Computed values

According to DFT (r2SCAN), CsSc6Fe2Os2Te2 (P4/mmm) has a volume of the unit cell (Z = 1) of 313.2 Å³.
At the r2SCAN+rVV10 level, Ba2Eu2BiSbO (I4mm) shows a unit cell volume of 448.4 Å³, a number of atoms in the cell of 14 and a volume per atom of 32.03 Å³.
At the r2SCAN+rVV10 level, C18H14O (P-1) shows a unit cell volume of 590.0 Å³, a number of formula units Z of 2 and a volume per atom of 8.940 Å³.
At the PET-MAD-S 1.6+D3(BJ) (machine-learned potential) level, antifluorite Li2Te (Fm-3m) shows a volume of the conventional unit cell of 264.7 Å³ and a number of atoms in the cell of 12.
According to DFT (LDA), BeCd3Te4 (I-42m) has a cell volume V of 469.0 Å³ and a number of atoms in the cell of 16.
At the rev-vdW-DF2 level, Lu5Ge3 (P6_3/mcm) shows a unit-cell volume (Z = 2) of 361.6 Å³ and a volume per atom of 22.60 Å³.
At the optB88-vdW level, Sn2GeSeTe2 (P-3m1) shows a conventional cell volume (Z = 1) of 183.3 Å³.
According to DFT (r2SCAN), Mg3FeInN4 (P-1) has a conventional cell volume of 438.8 Å³ and a number of atoms in the cell of 36.
According to DFT-PBEsol, CuF (F-43m) has a cell volume V (8 atoms) of 108.2 Å³ and a volume per atom of 13.52 Å³.
According to r2SCANh, Zr2InC MAX phase has a cell volume of 146.6 Å³, a number of formula units Z of 2 and a volume per atom of 18.32 Å³.
According to DFT (r2SCAN), Zr2Ta2C3 (C2/m) has a cell volume (Z = 2) of 191.4 Å³.
At the DFT (r2SCAN) level, Pb2SeTe (P4/nmm) shows a volume of the unit cell (8 atoms) of 258.1 Å³.